Simulation summary

trigonal Ac₃NpP₂N₈ (P3̄m1) was studied in r²SCAN, where its energy of formation equals -1.37 eV per atom.
cubic Hf-Bi compound Hf₃Bi (Pm3̄n) was studied in PET-OMAD-S (machine-learned potential), where its energy of formation equals -0.11 eV per atom.